Q: What does PBEsol give for NiZn₇ (space group No. 225)?
A: The cell volume is 419.3 Å³, the number of formula units Z is 4 and the volume per atom is 13.10 Å³.

Task: estimate the PBEsol result for CoK₂F₆ (space group No. 225) (remark: doubtful).
Answer: cell volume (Z = 4) 522.4 Å³

Task: estimate the r²SCAN result for Ag₆Au (space group No. 166).
Answer: cell volume (hexagonal axes) 366.9 Å³, number of formula units Z 3 and volume per atom 17.47 Å³

Q: What does PET-OMAD-S (machine-learned potential) give for PdLa₂Mg₂ (space group No. 139)?
A: The cell volume (Z = 2) is 263.0 Å³ and the volume per atom is 26.30 Å³.

Q: What does AM05 give for L12 Ni₃Fe (space group No. 221)?
A: The cell volume is 42.15 Å³ and the number of formula units Z is 1.

Task: estimate the PBEsol result for TiSiC₂ (space group No. 156).
Answer: cell volume (Z = 3) 139.0 Å³

Task: estimate the r2SCAN+rVV10 result for Re₃CsTe₃ (space group No. 176).
Answer: cell volume (Z = 2) 395.4 Å³

Q: What does r2SCAN+rVV10 give for marcasite ferrous disulfide (space group No. 58)?
A: The cell volume is 80.21 Å³ and the number of formula units Z is 2.

Task: estimate the r²SCAN result for HfNbC (space group R3m).
Answer: cell volume (hexagonal axes, Z = 3) 136.7 Å³

Q: What does r2SCAN+U give for Nd7Mo7O30 (space group R-3)?
A: The cell volume (hexagonal axes, 132 atoms) is 1680 Å³.

Q: What does PBEsol give for CrB-type scandium monosilicide?
A: The cell volume is 141.1 Å³ and the number of atoms in the cell is 8.

Task: estimate the PET-OMat-S (machine-learned potential) result for Y2Zr2N3 (space group C2/m).
Answer: cell volume 218.1 Å³ and number of atoms in the cell 14

Task: estimate the r²SCAN result for AlZr₆Sb₂ (space group No. 189).
Answer: cell volume 200.7 Å³ and number of atoms in the cell 9

Task: estimate the PET-OMat-S (machine-learned potential) result for IrCu₅MoW (space group No. 38).
Answer: cell volume 213.3 Å³, number of atoms in the cell 16 and volume per atom 13.33 Å³

Task: estimate the rev-vdW-DF2 result for GeGa₄Te₇ (space group No. 164).
Answer: cell volume (12 atoms) 323.2 Å³ and volume per atom 26.93 Å³

Q: What does PBEsol give for IrHfSi₅ (space group No. 123)?
A: The cell volume (7 atoms) is 107.7 Å³.